cubic Ga27BiAs26 (#216) by DFT-r2SCAN -> volume of the unit cell (Z = 4) 4977 Å³
Ti3PO2 (P-3m1) by MACE-MPA-0 (machine-learned potential) (remark: doubtful: it relaxed to a cell whose proportions differ from the given one's by over 8%) -> unit-cell volume 67.88 Å³, number of atoms in the cell 6
Cd3In2O6 (R3m) by DFT-r2SCAN -> cell volume V (hexagonal axes, 33 atoms) 493.8 Å³
tetragonal Ag3Co3Sn2 (#99) by SevenNet-0 (machine-learned potential) -> conventional cell volume (Z = 1) 130.8 Å³, volume per atom 16.35 Å³
monoclinic WS3 (#11) by r2SCAN+rVV10 -> unit-cell volume 157.4 Å³, number of atoms in the cell 8
orthorhombic VSnS4 (#65) by DFT-PBEsol -> conventional cell volume 241.9 Å³, number of atoms in the cell 12, volume per atom 20.16 Å³
cubic LiCu3HfS4 (#215) by r2SCAN+rVV10 -> unit cell volume 170.5 Å³, number of formula units Z 1
tetragonal VNi5Cu2 (#139) by SevenNet-0 (machine-learned potential) -> unit cell volume (Z = 2) 179.4 Å³